Computed values

- BaLa3Mg4 (Pmmm): DFT (r2SCAN) ε_2^inter(3 eV) 9.1, ε_2^inter(5 eV) 5.1
- AuInTe2 (R-3m): DFT (r2SCAN) crystal density 6.79 g cm⁻³, energy relative to the most stable decomposition products 148 meV/atom, cohesive energy of the solid 2.78 eV per atom, total DOS at the Fermi energy 0.02 per eV per atom
- La2Pt4AlSi3 (P-4m2): DFT (r2SCAN) per-atom electron population of the occupied La(5d) states 2.2, mean energy of the filled lanthanum 5d states measured from the Fermi level -2.88 eV, per-atom electron population of the occupied La(4f) states 0.2, mean energy of the filled lanthanum 4f states measured from the Fermi level -2.38 eV, per-atom electron population of the occupied Pt(5d) states 8.9, mean energy of the filled platinum 5d states measured from the Fermi level -4.12 eV
- BaSr3Sn4O12 (Pm): DFT (r2SCAN) incompressibility 160 GPa
- TiPdP (P-62m): DFT (r2SCAN) plasma energy ħω_p 2.36 eV, root-mean-square Fermi velocity 2.63 ×10⁵ m/s, product of electrical resistivity ρ and carrier mean free path λ 24.1 ×10⁻¹⁶ Ω m², ħω_p,min 1.92 eV, highest plasma frequency ω_p in any direction 3.06 eV, resistivity–mean free path product along the best axis 14.3 ×10⁻¹⁶ Ω m²
- GaN, zinc-tin pair (Zn_Ga–Sn_Ga): hybrid DFT (HSE06) association energy (energy released on pairing) for p-type limit, E_F = E_v 0.15 eV, association energy (energy released on pairing) for E_F = E_v + E_g/2 0.49 eV, association energy (energy released on pairing) for n-type limit, E_F = E_c 0.49 eV, association energy (energy released on pairing) for neutral defects 3.35 eV
- SrCu2GeSe4 (Ama2), Co on Cu's site: r2SCAN with HSE06 band edges (remark: further charges may be stable) zero-phonon transition energy for electron capture by the q = +1 defect 0.95 eV, lattice relaxation energy for electron capture by the +1 charge state 0.23 eV, mean phonon energy E_ph for capture of an electron by the +1 charge state 20 meV, lower limit of the Huang-Rhys parameter for electron capture at q = +1 11.5, classical CC-diagram barrier to nonradiative electron trapping by a defect of charge +1 0.57 eV, PL band maximum ħω_max for radiative capture of a CBM electron in charge state +1 0.72 eV
- C30H24Mo4N6Ni2O14 (P-1): r2SCAN+rVV10 average net Bader charge per N atom -1.33 e, average net Bader charge per H atom 0.09 e, average net Bader charge per Ni atom 1.38 e, average net Bader charge per Mo atom 2.70 e, average net Bader charge per C atom 0.21 e, average net Bader charge per O atom -1.01 e
- Li4TaNb3O12 (R3), W on Ta's site: r2SCAN with HSE06 band edges (remark: further charges may be stable) 300 K emission peak width (FWHM) for capture of a VBM hole by the 0 charge state 0.51 eV
- Ir7Zn (Fm-3m): DFT (r2SCAN) formation energy -0.05 eV per atom
- MgGeAs2(001) (I-42d)/CdSnAs2(100) (I-42d) heterointerface: hybrid DFT (HSE06) (remark: not checked against measurements) E_v(MgGeAs2) - E_v(CdSnAs2) -0.27 eV, E_c(MgGeAs2) - E_c(CdSnAs2) 1.07 eV
- Cr2O5 (Pmmn), at 300 K: r2SCAN+U+rVV10 median phonon group velocity (heat-carrying modes, minimum-κ direction) 1.6 km/s, median lifetime of heat-carrying phonons along the direction of lowest thermal conductivity 12 ps
- K2Se2O7 (C2/c): r2SCAN shifted to the HSE06 gap absorption threshold for vertical transitions at α = 1 μm⁻¹ 5.89 eV, theoretical absorption onset energy minus bandgap 0.54 eV, absorption threshold for vertical transitions at α = 10 μm⁻¹ 6.41 eV, α at 589 nm (direct transitions only) 0.00 per μm, ideal solar cell efficiency for a 0.5 μm thick absorber with direct absorption only 0.0 %
- TlBiTeSe (R3m), temperature: 300: Boltzmann equation in PET-MAD, on a structure that the potential relaxed and DFT didn't wave-like tunneling fraction of κ_L at 300 K from the Boltzmann transport equation with a machine learning potential 14.63 %, τ_4ph⁻¹/τ_tot⁻¹ for heat-carrying phonons at T = 300 K (machine-learned potential, Boltzmann equation) 12.3 %, κ-weighted median phonon MFP (MLIP, BTE, 300 K) 10.0 nm, κ_L along a at 300 K (MLIP, BTE) 1.00 W/m-K, lattice thermal conductivity κ_b at 300 K from BTE calculations with an ML potential 1.00 W/m-K, c-axis κ_lat at 300 K from Boltzmann transport with a machine-learned force field 0.72 W/m-K
- Ag2MgSiS4 (Pc), ion: Ag, by: vacancy, directions: 3: HSE06 (on a learned potential's structures, which DFT didn't relax again where its forces were small, with any size correction from that potential's own relaxations, and in HSE06's lattice) Ag vacancy migration barrier for 3D diffusion (HSE06) 0.559 eV
- MgAg6Al2 (P42/mnm): DFT (r2SCAN) avg. Bader vol. (Mg) 5.7 Å^3, avg. Bader vol. (Ag) 20.1 Å^3, avg. Bader vol. (Al) 12.6 Å^3
- Ho2Se3 (Fddd), 600 K: r2SCAN+rVV10 force from third-order IFCs as % of that from second-order IFCs at classical thermal displacements 25, percent of heat-carrying phonon scattering due to four-phonon processes 8, coherences' conductivity κ_C as a percentage of total lattice thermal conductivity 13
- La3CuSnSe3 (Cc): hybrid DFT (HSE06) theoretical E_g^dir 0.68 eV, theoretical band gap including spin-orbit coupling 0.61 eV
- Ge11Si (R3), neutral Ge vacancy (site 6 of 7), 48-atom cell, Si-rich: SG4 (remark: doubtful: it includes the strain energy of another functional's geometry) energy of formation 2.37 eV
- Sr2AuZn4Ge3 (P-4m2): DFT (r2SCAN) DOS(E_F) 0.27 per eV per atom
- Cs2RbSbF6 (Fm-3m): HSE12s+SOC V/N 23.1 Å3/atom
- RbUPuO6 (C2/m): r2SCAN+U site-resolved magnetic moment (Pu) 2.76 Bohr magnetons
- film of SrSn(010) (Cmcm) on YNiBi(110) (F-43m): r2SCAN+rVV10 with HSE06 band edges (remark: this method failed a lab check: a barrier's change between two metals on one substrate) electron injection barrier 0.24 eV, hole injection barrier -0.02 eV
- WN(0001) (P-6m2)/Al2O3(0001) (R-3c) interface: r2SCAN+rVV10 (remark: this method failed a lab check: work of separation) W_sep 2.27 J m⁻²